When Ru2Y5O12 (space group C2/m, no. 12) is calculated with r²SCAN, the cell volume (Z = 2) is 497.4 Å³. We ran GGA-PBE on Mn3Co2NiP3 (space group Amm2) and found that its conventional cell volume is 204.3 Å³, its number of formula units Z is 2 and its volume per atom is 11.35 Å³. We ran GGA-PBEsol on MnFeO3 (space group R3c) (remark: not the ground state) and found that its unit cell volume (hexagonal axes, 30 atoms) is 287.5 Å³. We ran GGA-PBEsol on Sn2GeSi5 (space group Cmm2) and found that its volume of the unit cell is 377.4 Å³ and its number of formula units Z is 2. When Cd2PbBeS4 (space group I-42m, no. 121) is calculated with r²SCAN, the unit cell volume is 377.9 Å³ and the number of formula units Z is 2. When SrSe (space group P63/mmc, no. 194) is calculated with r2SCAN+rVV10, the volume of the unit cell (Z = 2) is 123.1 Å³. We ran r2SCAN+rVV10 on Na (space group Fm-3m, no. 225) and found that its unit-cell volume (4 atoms) is 149.4 Å³ and its volume per atom is 37.35 Å³. When TaMoO4 (space group P2/c) is calculated with r2SCAN+U, the unit-cell volume is 142.3 Å³ and the number of atoms in the cell is 12. We ran r²SCAN on Nb3HfN4 (space group C2/c, no. 15) and found that its unit cell volume is 347.3 Å³ and its number of formula units Z is 4. We ran LDA on NiLi2As2 (space group Cmcm, no. 63) and found that its unit cell volume (Z = 4) is 312.6 Å³. When GaPSO7 (space group R3, no. 146) is calculated with r2SCAN0, the unit cell volume (hexagonal axes) is 380.7 Å³ and the number of atoms in the cell is 30. We ran r2SCAN+U on Fe2Mo3O8 (space group Cm) and found that its volume of the conventional unit cell is 303.4 Å³ and its number of atoms in the cell is 26. We ran GFN1-xTB (tight binding) on BeTe (space group Fm-3m, no. 225) and found that its volume of the unit cell (Z = 4) is 139.3 Å³. We ran r²SCAN on MgNbB4 (space group P6/mmm) and found that its unit-cell volume is 113.0 Å³ and its number of formula units Z is 2. We ran M06-SX on CdSr2H6 (space group P-3m1, no. 164) and found that its unit-cell volume (Z = 1) is 116.3 Å³. We ran r2SCAN+U on WTi2O6 (space group Cm, no. 8) and found that its volume of the unit cell (Z = 4) is 391.3 Å³.